First-principles data

compound  symmetry  functional  linear dichroism of the S K edge [Mb]  depth of the S K edge's first peak under the conduction band by the Bethe-Salpeter equation [eV]
Zn2TeS  Cm  BSE on r2SCAN  0.12  -2.3